cuprous oxide (space group #74) was studied in PET-MAD-S 1.6 (machine-learned potential) (remark: doubtful: it relaxed to a cell whose proportions differ from the given one's by over 8%), where its unit cell volume (12 atoms) equals 158.9 Å³.

L21 Co<sub>2</sub>TiAl was studied in r²SCAN, where its volume of the conventional unit cell (Z = 4) equals 197.1 Å³.

La2AsN (space group P4/mmm) was studied in GGA-PBE, where its unit-cell volume equals 98.81 Å³, its number of formula units Z equals 1 and its volume per atom equals 24.70 Å³.

Within r²SCAN+U, Ba<sub>3</sub>Fe<sub>2</sub>WO<sub>9</sub> (space group #164) is found to have a unit cell volume of 198.5 Å³ and a number of formula units Z of 1.

rock-salt thulium antimonide was studied in GGA-PBE, where its cell volume V (8 atoms) equals 243.0 Å³.

PbHg3Se3Te (space group Pmm2) was studied in PET-OMAD-S (machine-learned potential), where its cell volume V equals 260.3 Å³, its number of formula units Z equals 1 and its volume per atom equals 32.53 Å³.

rock-salt tungsten carbide was studied in GGA-PBEsol, where its volume of the unit cell equals 82.05 Å³ and its number of formula units Z equals 4.

CuSnF<sub>5</sub> (space group #15) was studied in r²SCAN, where its cell volume V equals 413.8 Å³ and its number of atoms in the cell equals 28.

monoclinic MgCd2STeSe (space group C2/c) was studied in GGA-PBEsol, where its unit-cell volume equals 545.1 Å³, its number of formula units Z equals 4 and its volume per atom equals 22.71 Å³.

Cs2ScGaI6 (space group R-3) was studied in r²SCAN+rVV10, where its unit cell volume (hexagonal axes, Z = 3) equals 1278 Å³.

Within SevenNet-l3i5 (machine-learned potential), SnGeSi<sub>2</sub>O<sub>8</sub> (space group #5) is found to have a cell volume of 390.6 Å³ and a number of formula units Z of 2.

Within r²SCAN, ZnIn<sub>4</sub>P<sub>4</sub>S (space group #160) is found to have a unit cell volume (hexagonal axes) of 741.0 Å³ and a number of atoms in the cell of 30.

PdB<sub>3</sub> (space group #147) was studied in r²SCAN, where its unit-cell volume (72 atoms) equals 667.4 Å³ and its volume per atom equals 9.270 Å³.

Within HSE06+D3(BJ), NbZrSe<sub>2</sub>Te<sub>2</sub> (space group #12) is found to have a unit cell volume of 284.5 Å³, a number of atoms in the cell of 12 and a volume per atom of 23.71 Å³.

orthorhombic yttrium chromium ruthenium oxide (Y2CrRuO7) (space group #74) was studied in r²SCAN+U, where its unit-cell volume (Z = 4) equals 513.5 Å³.

Within HSE06+D3, BaSeSO<sub>6</sub> (space group #146) is found to have a conventional cell volume (hexagonal axes) of 615.2 Å³ and a number of atoms in the cell of 27.

Within RPBE, orthorhombic lanthanum gallate is found to have a volume of the conventional unit cell (Z = 4) of 251.8 Å³.

Within HSE06, Cs<sub>2</sub>Pt<sub>4</sub>SeS<sub>5</sub> (space group #8) is found to have a conventional cell volume of 637.4 Å³, a number of formula units Z of 2 and a volume per atom of 26.56 Å³.

Within MACE-MPA-0 (machine-learned potential), FeCoIn (space group #194) is found to have a cell volume (Z = 2) of 87.14 Å³.

PbZnSn<sub>2</sub>Se<sub>4</sub> (space group #47) was studied in GGA-PBEsol, where its unit cell volume (8 atoms) equals 198.2 Å³.

Al<sub>2</sub>Ga<sub>3</sub>N<sub>4</sub>P (space group #44) was studied in PET-OMat-S (machine-learned potential), where its conventional cell volume equals 256.4 Å³ and its number of atoms in the cell equals 20.

Within GGA-PBEsol, V<sub>9</sub>Cr<sub>4</sub> (space group #166) is found to have a unit cell volume (hexagonal axes, Z = 3) of 496.6 Å³.

Within GGA-PBEsol, indium nitride (space group #216) is found to have a cell volume of 123.5 Å³, a number of formula units Z of 4 and a volume per atom of 15.44 Å³.

BaAuZnIn (space group #160) was studied in HSE06, where its cell volume V (hexagonal axes) equals 341.1 Å³ and its number of atoms in the cell equals 12.